Calculations on Hf2Ti3N5 in Immm with PET-OMat-S (machine-learned potential) yield a cell volume V (20 atoms) of 210.7 Å³.
With DFT-r2SCAN, we obtain for tetragonal Ba3O(CO4) in I4/mcm, no. 140 a cell volume V of 554.8 Å³ and a number of atoms in the cell of 36.
With r2SCAN+rVV10, we obtain for tetragonal VNi2Sb2 in I-42d, no. 122 a cell volume V (Z = 4) of 373.2 Å³.
Calculations on 15R-ZnS in R3m, no. 160 with DFT (LDA) yield a cell volume V (hexagonal axes, Z = 15) of 571.3 Å³.